Q: What does HSE give for C₁₆H₁₄Cu₂I₂N₄S₂ [P2₁/c]?
A: The computed minimum direct energy gap is 2.52 eV, the computed band gap including spin-orbit coupling is 2.46 eV and the computed SOC-corrected minimum direct gap is 2.46 eV.

Q: What does r2SCAN and r2SCAN+rVV10 give for Cd2TeSe [I-42d] (remark: signs depend on the cell's orientation)?
A: The linear EO (Pockels) coefficient r63 is 4.78 pm/V and the linear EO (Pockels) coefficient r41 is 4.77 pm/V.

Q: What does r²SCAN give for FeNi₁₄As (iron nickel arsenide) [P4/mmm]?
A: The Fe local moment is 3.15 Bohr magnetons and the As local moment is 0.04 Bohr magnetons.

Q: What does r²SCAN give for chalcopyrite MgSnP₂?
A: The highest longitudinal-optic (LO) polar mode frequency is 388 cm-1.

Task: estimate the r²SCAN result for CoRuZnSn [F-43m].
Answer: mean local plus induced spin moment per Co atom 0.72 Bohr magnetons

Task: estimate the r²SCAN result for intermetallic YNiCu₂Zn [Imm2].
Answer: closest Ni–Cu contact distance 2.35 Å, closest Ni–Zn contact distance 2.42 Å and closest Y–Ni contact distance 2.92 Å

Q: What does HISS give for ScZr2Zn5 [I4/mmm]?
A: The electronic density of states near the Fermi level (within about 0.2 eV) is 0.368 states/eV per atom.

Task: estimate the r²SCAN result for intermetallic Ca₅Ga [P4/mmm] (remark: metallic, and in good metals electrons carry most of the heat).
Answer: electron thermal conductivity k_e at 300 K (WF law) 38 W/(m·K), Pugh ratio (K/G) 1.51, speed of longitudinal sound waves 4.49 km s⁻¹, v_t 2.67 km s⁻¹, average acoustic velocity 2.95 km s⁻¹, Debye temperature (Θ_D) 265 K and glass limit of κ_lat 0.50 W/(m·K)